According to HISS, Cu2HgSnS2Te2 [Fmm2] has a cell volume of 816.7 Å³ and a number of atoms in the cell of 32. According to r2SCAN, Bi2IrO6 (bismuth iridium oxide) [P42/mnm] has a unit cell volume of 253.4 Å³, a number of atoms in the cell of 18 and a volume per atom of 14.08 Å³. At the r2SCAN level, Zn5HgTe6 [P1] shows a volume of the conventional unit cell of 321.9 Å³ and a number of formula units Z of 1. At the PBEsol level, CoZnTe2 [P-3m1] shows a unit cell volume of 78.27 Å³, a number of formula units Z of 1 and a volume per atom of 19.57 Å³. According to PBE, ordered In1.5Ga0.5O3 [R3] has a cell volume V (hexagonal axes, 30 atoms) of 371.2 Å³. According to PBEsol, antiperovskite Sc3SnC has a volume of the unit cell of 90.00 Å³ and a number of formula units Z of 1. At the SevenNet-l3i5 (machine-learned potential) level, CdBi2Te2Se2 [C2] shows a cell volume (14 atoms) of 446.6 Å³. At the HSE06+D3 level, CuSbI [R-3m] shows a unit cell volume (hexagonal axes, 18 atoms) of 499.1 Å³. According to r2SCAN, intermetallic Zn7Al [Fm-3m] has a unit-cell volume (32 atoms) of 467.0 Å³. At the r²SCAN+D3(BJ) level, WMo3S8 (tungsten molybdenum sulfide) [Pmm2] shows a conventional cell volume of 214.6 Å³ and a number of formula units Z of 1. According to PET-OMAD-S (machine-learned potential), ordered Si0.5Ge0.5 [I-4] has a unit-cell volume of 424.6 Å³ and a number of atoms in the cell of 20. At the PBE+D3(BJ) level, Nb2Mo2S5Se3 [P3m1] shows a volume of the unit cell of 226.3 Å³, a number of atoms in the cell of 12 and a volume per atom of 18.86 Å³. According to r²SCAN+U, NaCuO2 [C2/m] has a volume of the unit cell (Z = 2) of 90.72 Å³ and a volume per atom of 11.34 Å³. According to PBE, LiVO3 [R3c] has a unit cell volume (hexagonal axes, Z = 6) of 294.6 Å³. According to r²SCAN+rVV10, rutile SnO2 has a volume of the unit cell of 72.00 Å³, a number of formula units Z of 2 and a volume per atom of 12.00 Å³. According to rVV10, SnPbCl2I2 [P-1] has a cell volume of 426.6 Å³ and a number of atoms in the cell of 12.